First-principles data

When monoclinic SnBiP (C2/m, no. 12) is calculated with r²SCAN+rVV10, the Sn 5s electron count per atom (filled states) is 1.6, the band center ε_5s − E_F of occupied Sn states is -6.77 eV, the Sn 5p electron count per atom (filled states) is 2.3, the band center ε_5p − E_F of occupied Sn states is -3.43 eV, the Bi 6s electron count per atom (filled states) is 1.9 and the band center ε_6s − E_F of occupied Bi states is -10.87 eV. We ran r²SCAN+rVV10 on tetragonal Rb4RhSbBr12 (P4/mmm, no. 123) and found that its Sb 5p electron count per atom (filled states) is 2.4, its Br 4p electron count per atom (filled states) is 5.4 and its band center ε_4p − E_F of occupied Br states is -2.28 eV. We ran r2SCAN meta-GGA on Y2Ti2Ge2C (I4/mmm) and found that its Ge 4p electron count per atom (filled states) is 3.2, its band center ε_4p − E_F of occupied Ge states is -2.60 eV, its C 2p electron count per atom (filled states) is 3.3 and its band center ε_2p − E_F of occupied C states is -3.50 eV. When tetragonal UNpSbN2 (I4mm, no. 107) is calculated with r2SCAN meta-GGA, the U 6d electron count per atom (filled states) is 2.0, the band center ε_6d − E_F of occupied U states is -4.05 eV, the U 5f electron count per atom (filled states) is 2.7, the band center ε_5f − E_F of occupied U states is -1.61 eV, the Np 6d electron count per atom (filled states) is 1.9 and the band center ε_6d − E_F of occupied Np states is -3.79 eV. We ran r2SCAN meta-GGA on monoclinic La3PtIn (C2/m, no. 12) and found that its In 5s electron count per atom (filled states) is 1.2, its band center ε_5s − E_F of occupied In states is -5.30 eV, its In 5p electron count per atom (filled states) is 2.2 and its band center ε_5p − E_F of occupied In states is -1.35 eV. We ran r2SCAN meta-GGA on tetragonal CaLa4Ag5 (P4/mmm, no. 123) and found that its La 5d electron count per atom (filled states) is 2.3, its band center ε_5d − E_F of occupied La states is -1.72 eV, its La 4f electron count per atom (filled states) is 0.1, its band center ε_4f − E_F of occupied La states is -1.52 eV, its Ag 4d electron count per atom (filled states) is 9.8 and its band center ε_4d − E_F of occupied Ag states is -5.04 eV. We ran r2SCAN meta-GGA on Ag2Cr2AsS6 (C2/m) and found that its As 4p electron count per atom (filled states) is 2.6, its S 3p electron count per atom (filled states) is 4.6 and its band center ε_3p − E_VBM of occupied S states is -3.28 eV. We ran r2SCAN meta-GGA on trigonal Sc2MgCu3 (P-3m1, no. 164) and found that its Sc 3d electron count per atom (filled states) is 2.1, its band center ε_3d − E_F of occupied Sc states is -1.91 eV, its Cu 3d electron count per atom (filled states) is 9.7 and its band center ε_3d − E_F of occupied Cu states is -3.30 eV. When monoclinic Ra2CuTeO6 (C2/m, no. 12) is calculated with r²SCAN+U, the O 2p electron count per atom (filled states) is 5.2 and the band center ε_2p − E_VBM of occupied O states is -2.04 eV. We ran r2SCAN meta-GGA on tetragonal NbPd12Au3 (P4/mmm, no. 123) and found that its Nb 4d electron count per atom (filled states) is 3.9, its band center ε_4d − E_F of occupied Nb states is -3.33 eV, its Pd 4d electron count per atom (filled states) is 9.3, its band center ε_4d − E_F of occupied Pd states is -2.55 eV, its Au 5d electron count per atom (filled states) is 9.7 and its band center ε_5d − E_F of occupied Au states is -3.97 eV. When orthorhombic Gd2Ni2Al (Immm, no. 71) is calculated with r2SCAN meta-GGA, the Gd 5d electron count per atom (filled states) is 2.3, the band center ε_5d − E_F of occupied Gd states is -2.13 eV, the Gd 4f electron count per atom (filled states) is 7.0, the band center ε_4f − E_F of occupied Gd states is -5.06 eV, the Ni 3d electron count per atom (filled states) is 8.9 and the band center ε_3d − E_F of occupied Ni states is -1.95 eV. When CaY2ZrN4 (P2/m) is calculated with r2SCAN meta-GGA, the Y 4d electron count per atom (filled states) is 1.5, the band center ε_4d − E_F of occupied Y states is -2.35 eV, the Zr 4d electron count per atom (filled states) is 2.1, the band center ε_4d − E_F of occupied Zr states is -2.75 eV, the N 2p electron count per atom (filled states) is 4.3 and the band center ε_2p − E_F of occupied N states is -2.15 eV. When Ba3Si4 (P42/mnm) is calculated with r2SCAN meta-GGA, the Ba 5p electron count per atom (filled states) is 6.0, the band center ε_5p − E_VBM of occupied Ba states is -13.80 eV, the Si 3p electron count per atom (filled states) is 3.4 and the band center ε_3p − E_VBM of occupied Si states is -2.38 eV. When orthorhombic BaSr2WN4 (Pbca, no. 61) is calculated with r2SCAN meta-GGA, the Ba 5p electron count per atom (filled states) is 6.0, the band center ε_5p − E_VBM of occupied Ba states is -12.03 eV, the W 5d electron count per atom (filled states) is 3.8, the band center ε_5d − E_VBM of occupied W states is -2.93 eV, the N 2p electron count per atom (filled states) is 4.4 and the band center ε_2p − E_VBM of occupied N states is -1.54 eV. When hexagonal Sc6WSb2 (P-62m, no. 189) is calculated with r2SCAN meta-GGA, the Sb 5p electron count per atom (filled states) is 4.1 and the band center ε_5p − E_F of occupied Sb states is -3.18 eV. When C15H13NO3 (P-1) is calculated with r²SCAN+rVV10, the C 2p electron count per atom (filled states) is 2.7, the band center ε_2p − E_VBM of occupied C states is -5.55 eV, the H 1s electron count per atom (filled states) is 0.7, the band center ε_1s − E_VBM of occupied H states is -6.23 eV, the O 2p electron count per atom (filled states) is 4.3 and the band center ε_2p − E_VBM of occupied O states is -4.82 eV.